Crystal, Space group, Case, Method, Result
LaY2BiTa2O12, C2/c, -, r2SCAN, r2SCAN electronic dielectric constant 4.57
Sr3NI3, C2/m, -, r2SCAN+rVV10, convex hull distance ΔE_hull 2 meV atom⁻¹; atomization energy per atom 3.74 eV atom⁻¹; ρ 4.41 g cm⁻³; formation enthalpy with spin-orbit coupling -1.591 eV atom⁻¹
Dy5Si3B, P63/mcm, -, r2SCAN, EFG tensor eigenvalue V_zz for Si 3.33 ×10²¹ V/m²; EFG asymmetry (Si) 0.33; EFG tensor eigenvalue V_zz for B 0.58 ×10²¹ V/m²; EFG asymmetry (B) 0.00; magnitude of the B quadrupole coupling constant 0.567 MHz; position of the highest-frequency peak in the boron NQR spectrum 0.283 MHz
RbPdF4, C2/c, -, r2SCAN, max. atomic-sphere spin moment m_s 0.52 μB; min E(other magnetic orders) − min E(altermagnetic orders) -0.2 meV per magnetic atom
Sr2ZnUO6, P2_1/c, -, r2SCAN, bulk modulus K 127 GPa
Sc2MgRh, Fm-3m, -, r2SCAN, DOS at E_F 0.79 per eV per atom
Rb2Na2MgZn3As4, Fmm2, at p = 4.5 GPa, HSE06, lowest zone-centre optic mode frequency (negative when imaginary) 81.70 1/cm
La2Au3Ga2, Cmcm, -, r2SCAN, plasma energy ħω_p 3.15 eV; root-mean-square Fermi velocity 3.74 ×10⁵ m/s; figure of merit ρ_0λ 20.2 ×10⁻¹⁶ Ω m²; minimum plasma frequency 2.71 eV; largest principal plasma frequency 3.76 eV; ρλ product along the best axis 14.5 ×10⁻¹⁶ Ω m²